DFT results

formula & space group & functional & mean distance from P to its 4 nearest neighbours [Å] \\
\hline
B6As3PSb2 & P1 & r²SCAN & 1.995 \\